DFT results

Calculations on AlB2-type MnB2 (space group P6/mmm) (double counting: fixed, bands: r2scan, kelvin: 600) with r²SCAN+DMFT at 600 K with a fixed double counting yield a proportion of states on the magnetic ions at the poorer edge of the DMFT band gap, defined as 0 if the gap is absent or set by a broad band of 0.00 %.